DFT results

1. Li2VBr2Cl2 [Cmmm, No. 65]: HSE maximum absolute local magnetic moment on V (atomic-sphere integration) 2.51 μB
2. cesium thallium manganese chloride (CsTl2MnCl5) [I4/mcm, No. 140]: r2SCAN+U+rVV10 principal EFG component Vzz at the Mn site -1.87 ×10²¹ V/m², ηQ(Mn) 0.00, Mn quadrupolar coupling magnitude 14.9 MHz, position of the highest-frequency peak in the manganese NQR spectrum 4.48 MHz
3. niobium ruthenium silicide (NbRu5Si4) [P4/mmm, No. 123]: HSE second-order elastic constant C33 472.4 GPa, second-order elastic constant C44 53.29 GPa, ν_VRH 0.358, isotropic aggregate VP 6.624 km/s, shear sound speed (polycrystalline) 3.112 km/s, Debye temperature (elastic) 445.6 K
4. CaMg2Au4 [Immm]: r²SCAN Ca 3d partial density of states at the Fermi level per eV per Ca atom 0.32, Au 5d partial density of states at the Fermi level per eV per Au atom 0.039
5. silver zinc tin chloride (Ag2ZnSnCl6) [R3, No. 146]: r²SCAN electron DOS mass mde 2.1 m_e, conduction-band effective DOS at 300 K 7.6e+19 cm⁻³, energy separation to the next conduction band 0.76 eV, hole effective mass mp* 1.8 m_e, density of states effective mass of holes 3.7 m_e, valence band effective density of states Nv at 300 K 1.8e+20 cm⁻³
6. yttrium cobalt palladium germanide (Y2CoPdGe4) [Amm2, No. 38]: r²SCAN (ρλ)_max (worst transport axis) 38.0 ×10⁻¹⁶ Ω m²
7. Li-Sc-In compound LiSc5In3 [P6_3/mcm, No. 193]: Meep, on r2SCAN extinction ratio of the wire-grid polariser at a wavelength of 248 nm 28.1 dB, WGP transmission T (λ = 248 nm) 44 %
8. sodium titanium selenide (Na2TiSe3) [C2/m, No. 12]: r2SCAN shifted to the HSE06 gap zero-frequency electronic refractive index 2.87, high-frequency dielectric constant ε∞ 8.24, n(589 nm) 3.95, birefringence Δn at long wavelengths 0.357, birefringence Δn at 589 nm 0.707, direct optical absorption onset E_onset at 1 μm⁻¹ 1.87 eV
9. Hf-Co-Ga compound HfCo2Ga [P6_3/mmc, No. 194], neutral V_Ga center, 32-atom supercell, elemental reference states: r²SCAN (remark: doubtful: the cells may be in different spin or electronic states, so their differences needn't come from the stated change) E_f 1.65 eV
10. bismuth zirconium telluride (Bi6ZrTe5) [P-3m1, No. 164]: r2SCAN+rVV10 elastic shear modulus 17 GPa, elastic modulus (E) 42 GPa
11. ordered HfAs0.75P0.25 [P-3m1, No. 164]: r²SCAN mean Hf Bader volume 13.9 Å^3, mean As Bader volume 25.2 Å^3, mean P Bader volume 22.7 Å^3
12. NASICON-type RbTi2(PO4)3: r²SCAN 298 K rms displacement ⟨u_c²⟩^(1/2) of rubidium atoms 0.077 Å, r.m.s. amplitude of thermal vibration of Rb transverse to the c-axis at T = 298 K 0.180 Å, 298 K rms displacement ⟨u_c²⟩^(1/2) of titanium atoms 0.060 Å, r.m.s. amplitude of thermal vibration of Ti transverse to the c-axis at T = 298 K 0.067 Å, 298 K rms displacement ⟨u_c²⟩^(1/2) of phosphorus atoms 0.063 Å, r.m.s. amplitude of thermal vibration of P transverse to the c-axis at T = 298 K 0.067 Å
13. cesium rubidium indium phosphide (Cs2RbInP2) [Ibam, No. 72], Mg_In center: r2SCAN+rVV10 with HSE06 band edges (remark: further charges may be stable) acceptor level (0/-1) above Ev 0.50 eV, acceptor level (0/-1) below Ec 1.05 eV
14. Na2MgSi5O12 [P2/c, No. 13]: r²SCAN formation energy relative to the convex hull 13 meV/atom, cohesive energy 5.95 eV/atom, mass per unit volume 3.29 g/cm^3
15. TlTiSe2 [C2/c]: r²SCAN cell volume per atom 30.1 Å^3/atom
16. KCuHfSe2S [Cmcm, No. 63]: r²SCAN r.m.s. amplitude of vibration of hafnium parallel to the a axis at 298 K 0.081 Å, rms displacement of Hf along the b axis at 298 K 0.103 Å, 298 K rms displacement ⟨u_c²⟩^(1/2) of hafnium atoms 0.102 Å, r.m.s. amplitude of vibration of selenium parallel to the a axis at 298 K 0.088 Å, rms displacement of Se along the b axis at 298 K 0.093 Å, 298 K rms displacement ⟨u_c²⟩^(1/2) of selenium atoms 0.094 Å